crystal, symmetry, functional, optical reflectivity R at 450 nm [%], optical reflectivity R at 550 nm [%], optical reflectivity R at 633 nm [%], optical reflectivity R at 650 nm [%]
Hf5AgSn3, P6_3/mcm, DFT-r2SCAN, 46, 48, 51, 52
YRhCu4, F-43m, DFT-r2SCAN, 55, 62, 54, 54
Mn2FeAl, P4mm, DFT-r2SCAN, 55, 51, 57, 57
Ba4In2P, I4/mmm, DFT-r2SCAN, 35, 37, 33, 34
LaInGa, Imma, DFT-r2SCAN, 48, 44, 45, 46
BaZn2, C2/m, DFT-r2SCAN, 56, 51, 52, 53
SrAsP2, C2/m, DFT-r2SCAN, 37, 37, 35, 35
LaPdGe, P-6m2, DFT-r2SCAN, 38, 36, 45, 48
Sc2NiPd, P4/mmm, DFT-r2SCAN, 32, 39, 45, 47
BaIrO3, P63/mmc, DFT-r2SCAN, 16, 11, 13, 18
Mg5Zr, C2/m, DFT-r2SCAN, 70, 66, 66, 67
La3Ni7Si4, C2/m, DFT-r2SCAN, 47, 52, 57, 58